Simulation summary

crystal, space group, theory, ΔE(VB1–VB2) [eV]
ZrTl₂I₄Br₂, C2/m, r²SCAN+rVV10, 0.10